DFT results

| crystal | space group | theory | result |
|---|---|---|---|
| baddeleyite-type HfO2 | - | SevenNet-0 (machine-learned potential) | unit cell volume 139.6 Å³; number of formula units Z 4; volume per atom 11.63 Å³ |
| Heusler Co2SiTi | - | r2SCAN meta-GGA | cell volume (Z = 4) 186.6 Å³ |
| Ge2ZrSnO6 | Pm | SevenNet-l3i5 (machine-learned potential) | unit cell volume (Z = 1) 144.4 Å³ |
| Hg8S3SeTe4 | P3m1 | DFT-LDA | unit cell volume 472.8 Å³; number of formula units Z 1 |
| HgZnS2 | Cm | Stillinger-Weber (force field) | volume of the conventional unit cell (16 atoms) 357.3 Å³ |
| Sr2Te3 | P-1 | HISS | unit cell volume (5 atoms) 188.6 Å³; volume per atom 37.72 Å³ |
| ZnInAsSe | R3m | r²SCAN+rVV10 | unit cell volume (hexagonal axes) 305.8 Å³; number of atoms in the cell 12 |
| NaLiNb2S4 | P-3m1 | r2SCAN meta-GGA | unit-cell volume (8 atoms) 134.9 Å³ |